Simulation summary

Within r2SCAN, La2MgNi2 [P4/mbm] is found to have a free-carrier plasma frequency of 3.3 eV, an rms Fermi velocity √⟨v_F²⟩ of 0.37 ×10⁶ m/s, a Fermi-level density of states g(EF) summed over spin of 0.69 per eV per atom, a dimensionless electron–phonon coupling (EPC) strength λ of 0.64, an electron–phonon transport coupling constant λtr of 0.63 and a λtr-weighted median phonon energy of 9.5 meV.